DFT results

| formula | space group | case | method | result |
|---|---|---|---|---|
| Cu6In2N | Fm-3m | - | PET-OMAD-S (machine-learned potential) | Voigt–Reuss–Hill shear modulus 31.01 GPa; VRH Young's modulus 85.78 GPa; C11 167.5 GPa; C12 99.58 GPa; C44 29.20 GPa; ν (Hill average) 0.383 |
| Tl2CS3 | C2/c | - | r2SCAN+rVV10 | K0 20 GPa |
| GaAlSe3 | Cmc21 | - | r2SCAN+rVV10 | modulus of rigidity 21.2 GPa; elastic modulus 53.8 GPa; negative ratio of transverse to axial strain 0.27; D_calc 4.84 g/cm^3; incompressibility K 32.0 GPa; elastic anisotropy index Aᵁ 5.4 |
| Sc2O | P-3m1 | - | r²SCAN | ΔHf -2.12 eV per atom |
| Sc5PtAu4 | P4/mmm | - | r²SCAN | computed energy gap 0.00 eV |
| As2Cu2Sr | C2/m | no spin | r²SCAN | mean atomic volume 18.8 Å³ per atom |
| Gd(SO4)(OH) | P21/c | - | r2SCAN shifted to the HSE06 gap | n at 589 nm along the indicatrix axis 28° from the crystallographic c axis 1.69; real part of the refractive index at 589 nm with the electric field 50° off the a axis 1.70; refractive index at 589 nm for light polarized along b 1.71 |
| FeSb2 | I4/mcm | - | GGA-PBEsol | total magnetic moment per atom 0.65 μB/atom |
| RbHC4O4Cl6 | C2/c | - | r2SCAN+rVV10 | K0 14 GPa |
| InPPt5 | P4/mmm | - | HSE06 + SOC | S_undoped(300 K) -1 μV K⁻¹; S_undoped(600 K) -2 μV K⁻¹; S_undoped(900 K) -3 μV K⁻¹ |
| monoclinic HfS3(001)/α-AlAsO4(10-12), lattice match 2 | - | - | r2SCAN+rVV10 | shortest interfacial contact distance 1.55 Å |
| MgAg2In2 | P-3m1 | - | r²SCAN | ρλ product along the least favorable axis 19.9 ×10⁻¹⁶ Ω m² |